DFT results

| Crystal | Symmetry | Theory | Remark | Total spin moment per formula unit [μB] |
|---|---|---|---|---|
| Sc4Ir3 | R-3m | r²SCAN+D4 | - | 0.00 |
| Ag2CdO4 | I4_1/a | r²SCAN+U | - | 0.00 |
| HfCrSi2C4 | P3m1 | MS-PBEl | another spin order may be lower | 2.0 |
| ErOF | Pnma | r2SCAN meta-GGA | 4f moments left out | 0.00 |